Calculated properties

ScPt on 3C-SiC (001); DFT-r2SCAN; interface energy 1.24 J/m²
TaIr on Ge(110); DFT-r2SCAN; interface energy 1.24 J/m²